* WP [No. 187]: PET-MAD-S 1.6 (machine-learned potential) cell volume 29.03 Å³, number of formula units Z 1